Calculations on Zr substituting for La (next to 4 Al and 4 Mg) in MgLa3Al2 (space group P-3m1) (1 in 18) with HSE06 (remark: doubtful: it includes the strain energy of another functional's geometry) yield a substitution energy of 0.61 eV.

Calculations on Ge-site Sn (Sn(Ge)) in ZrSr2GeO6 (space group Fm-3m, No. 225) (1 in 4) with r²SCAN+D3(BJ)-ATM yield a substitution energy of 0.81 eV.